{"formula": "hexagonal NbB2(10-11)/hexagonal TaB2(10-11) interface", "xc": "r2SCAN+rVV10", "work of separation [J m⁻²]": 4.01, "shortest nearest-neighbour distance across the interface [Å]": 1.78, "contact potential difference (CPD) [eV]": -0.102}
{"formula": "rhombohedral KPrO2(0001)/orthorhombic CaSO4(100) interface", "xc": "r2SCAN+rVV10", "work of separation [J m⁻²]": 0.29, "shortest nearest-neighbour distance across the interface [Å]": 2.90, "interfacial dipole [eV]": -0.09}
{"formula": "Zr(0001)/ScN(001) stack", "xc": "r2SCAN+rVV10", "remark": "this method failed its lab check", "work of separation [J m⁻²]": 2.31, "min(W_sep, 2γ_metal) [J m⁻²]": 2.31, "wetting angle [°]": 79}
{"formula": "tetragonal TiAl(101)/orthorhombic Cu2CdGeS4(010) interface", "xc": "r2SCAN+rVV10", "remark": "this method failed a lab check: work of separation", "work of separation [J m⁻²]": 1.87}